At the PBEsol level, AlTi (I41/amd, No. 141) shows a unit-cell volume of 127.7 Å³, a number of formula units Z of 4 and a volume per atom of 15.96 Å³.

At the r2SCAN level, Ga2Ni7Y3 (R-3m, No. 166) shows a unit cell volume (hexagonal axes, Z = 3) of 534.6 Å³.